| compound | symmetry | system | theory | result |
|---|---|---|---|---|
| GeVO2 | R-3m, No. 166 | (01-12) face, O termination above GeV | r2SCAN | local magnetic moment of the topmost V atoms 1.34 μB |
| Ba2NiWO6 | Fm-3m | (111) surface, ending in half a plane of Ni over BaO3 | r2SCAN+U | local magnetic moment of the topmost Ni atoms 1.50 μB |
| Ruddlesden–Popper Sr2FeO3F | - | (101) face, half a layer of Fe2O2 termination above OF | r2SCAN+U | local magnetic moment of the topmost Fe atoms 3.67 μB |
| T-phase Mg3Mn2Al18 | - | (110) face, half a layer of MgMn termination above 2 Al | r2SCAN | local magnetic moment of the topmost Mn atoms 3.59 μB |
| rhombohedral CuTi2S4 | - | (01-12) face, S termination above S and Cu | r2SCAN | local magnetic moment of the topmost Ti atoms 0.24 μB |
| Cu3(AsO4)2 | P-1, No. 2 | (100) face, half a layer of Cu termination above O, O, Cu, O and As | r2SCAN | local magnetic moment of the topmost Cu atoms 0.62 μB |
| cobalt germanide (CoGe) | Pnma, No. 62 | (101) face, Ge termination above Ge and 2 Co | r2SCAN | local magnetic moment of the topmost Co atoms 1.14 μB |
| strontium cobalt molybdenum oxide (Sr2CoMoO6) | P-1, No. 2 | (10-1) face, half a layer of Co termination above SrO2 | r2SCAN+U | local magnetic moment of the topmost Co atoms 2.33 μB |
| Na4FeO4 | P-1 | (001) surface, ending in Na over O | r2SCAN+U | local magnetic moment of the topmost Fe atoms 3.03 μB |
| Pd-Pt compound PdPt2 | I4/mmm, No. 139 | (101) face, half a layer of Pd termination above Pt | r2SCAN | local magnetic moment of the topmost Pd atoms 0.00 μB; local magnetic moment of the topmost Pt atoms 0.00 μB |
| ZrVGe | I4/mmm | (101) surface, ending in half a plane of V over Zr | r2SCAN | local magnetic moment of the topmost V atoms 2.23 μB |
| cobalt manganese sulfide (CoMnS2) | P-4m2, No. 115 | (001) face, S termination above CoMn | r2SCAN+rVV10 | local magnetic moment of the topmost Co atoms 2.04 μB; local magnetic moment of the topmost Mn atoms 3.83 μB |